compound; symmetry; functional; calculated smallest valence-to-conduction band separation at the same k-point [eV]
V5Se2S2; C2/m; HSE06 hybrid DFT; 1.40
Y2ZrGeSe6; R-3m; r2SCAN+rVV10; 1.33
CuTeF6; P-1; HSE06 hybrid DFT; 2.98
PaPuCl5; P21/m; HSE06 hybrid DFT; 0.68